[r²SCAN] Mg₂Cu₅Ga₄ in #69: mean atomic volume = 16 A^3/atom
[r²SCAN] Y₂AuGa₃ in #8: mean atomic volume = 20 A^3/atom
[r²SCAN] Mn₄Si₃ in #63: mean atomic volume = 11 A^3/atom
[r²SCAN] Ca₃Zn₂Ga₂ in #57: mean atomic volume = 23 A^3/atom